Calculated properties

According to PBEsol, Ag2LiRhH6 (Fm-3m) has a volume per atom of 8.4 A^3/atom.